When NaLuCl4 [#60] (at T = 300 K) is calculated with r2SCAN+rVV10, the lattice heat conductivity is 0.75 W/m·K, the κ_lat without phonon-isotope scattering is 0.75 W/m·K, the lattice thermal conductivity including grain-boundary scattering (100 nm grains) is 0.64 W/m·K, the phononic thermal diffusivity is 0.50 mm²/s, the CV per unit volume is 1.51 MJ/(m³ K) and the heat-capacity-weighted mean anharmonic linewidth relative to frequency (%) is 5.6.

When InSiS3 [#162] (at T = 300 K) is calculated with r2SCAN+rVV10, the lattice heat conductivity is 5.3 W/m·K, the κ_lat without phonon-isotope scattering is 5.3 W/m·K, the lattice thermal conductivity including grain-boundary scattering (100 nm grains) is 2.8 W/m·K, the phononic thermal diffusivity is 3.2 mm²/s, the CV per unit volume is 1.64 MJ/(m³ K) and the heat-capacity-weighted mean anharmonic linewidth relative to frequency (%) is 1.9.

We ran DFT (r2SCAN) on Li2EuGeS4 [#121] (at T = 600 K) and found that its lattice heat conductivity is 1.3 W/m·K, its κ_lat without phonon-isotope scattering is 1.3 W/m·K, its lattice thermal conductivity including grain-boundary scattering (100 nm grains) is 1.1 W/m·K, its phononic thermal diffusivity is 0.65 mm²/s, its CV per unit volume is 1.95 MJ/(m³ K) and its heat-capacity-weighted mean anharmonic linewidth relative to frequency (%) is 5.7.

When palladium dioxide [#186] (at T = 600 K) is calculated with r2SCAN+rVV10, the κL along a is 140 W/m·K, the κL along b is 140 W/m·K and the lattice thermal conductivity along the c axis is 2.4 W/m·K.

When ZnInMoO4 [#74] (at T = 300 K) is calculated with r2SCAN+U, the κL along a is 23 W/m·K, the κL along b is 20 W/m·K and the lattice thermal conductivity along the c axis is 22 W/m·K.

We ran DFT (r2SCAN) on Ga5As3S3 [#25] (at T = 300 K) and found that its κL along a is 20 W/m·K, its κL along b is 7.8 W/m·K and its lattice thermal conductivity along the c axis is 13 W/m·K.

When α-PbO2-type germanium dioxide [#60] (at T = 600 K) is calculated with DFT (r2SCAN), the κL along a is 13 W/m·K, the κL along b is 11 W/m·K and the lattice thermal conductivity along the c axis is 14 W/m·K.

We ran DFT (r2SCAN) on Li7VN4 [P42/nmc] (at 300 K) and found that its lattice heat conductivity is 5.7 W/m·K, its κ_lat without phonon-isotope scattering is 5.8 W/m·K, its lattice thermal conductivity including grain-boundary scattering (100 nm grains) is 4.6 W/m·K, its phononic thermal diffusivity is 1.8 mm²/s, its CV per unit volume is 3.10 MJ/(m³ K) and its heat-capacity-weighted mean anharmonic linewidth relative to frequency (%) is 3.3.

We ran r2SCAN+U on ilmenite-type sodium manganese trichloride (at T = 300 K) and found that its κL along a is 1.5 W/m·K, its κL along b is 1.5 W/m·K and its lattice thermal conductivity along the c axis is 1.1 W/m·K.

When Cu2CdSiS4 [#121] (at T = 300 K) is calculated with DFT (r2SCAN), the κL along a is 4.8 W/m·K, the κL along b is 4.8 W/m·K and the lattice thermal conductivity along the c axis is 3.4 W/m·K.

When CsFe3(SeO3)2F6 [#164] (at T = 300 K) is calculated with r2SCAN+U, the lattice heat conductivity is 2.2 W/m·K, the κ_lat without phonon-isotope scattering is 2.2 W/m·K, the lattice thermal conductivity including grain-boundary scattering (100 nm grains) is 1.9 W/m·K, the phononic thermal diffusivity is 1.0 mm²/s, the CV per unit volume is 2.17 MJ/(m³ K) and the heat-capacity-weighted mean anharmonic linewidth relative to frequency (%) is 3.9.

When CaBiO3 [#146] (at T = 600 K) is calculated with DFT (r2SCAN), the lattice heat conductivity is 2.1 W/m·K, the κ_lat without phonon-isotope scattering is 2.1 W/m·K, the lattice thermal conductivity including grain-boundary scattering (100 nm grains) is 1.7 W/m·K, the phononic thermal diffusivity is 0.78 mm²/s, the CV per unit volume is 2.65 MJ/(m³ K) and the heat-capacity-weighted mean anharmonic linewidth relative to frequency (%) is 7.9.

We ran r2SCAN+rVV10 on cerium sulfide iodide [#61] (at T = 300 K) and found that its κL along a is 1.5 W/m·K, its κL along b is 0.84 W/m·K and its lattice thermal conductivity along the c axis is 1.6 W/m·K.

We ran r2SCAN+rVV10 on Ag3InGa2Se6 [#82] (at T = 300 K) and found that its lattice heat conductivity is 0.47 W/m·K, its κ_lat without phonon-isotope scattering is 0.47 W/m·K, its lattice thermal conductivity including grain-boundary scattering (100 nm grains) is 0.45 W/m·K, its phononic thermal diffusivity is 0.30 mm²/s, its CV per unit volume is 1.55 MJ/(m³ K) and its heat-capacity-weighted mean anharmonic linewidth relative to frequency (%) is 6.7.

We ran DFT (r2SCAN) on hexalithium uranate [#166] (at T = 300 K) and found that its lattice heat conductivity is 11 W/m·K, its κ_lat without phonon-isotope scattering is 11 W/m·K, its lattice thermal conductivity including grain-boundary scattering (100 nm grains) is 6.8 W/m·K, its phononic thermal diffusivity is 4.1 mm²/s, its CV per unit volume is 2.66 MJ/(m³ K) and its heat-capacity-weighted mean anharmonic linewidth relative to frequency (%) is 2.5.

We ran r2SCAN+rVV10 on ThPo2Br2 [#12] (at T = 300 K) and found that its lattice heat conductivity is 0.98 W/m·K, its κ_lat without phonon-isotope scattering is 0.98 W/m·K, its lattice thermal conductivity including grain-boundary scattering (100 nm grains) is 0.73 W/m·K, its phononic thermal diffusivity is 0.86 mm²/s, its CV per unit volume is 1.14 MJ/(m³ K) and its heat-capacity-weighted mean anharmonic linewidth relative to frequency (%) is 2.5.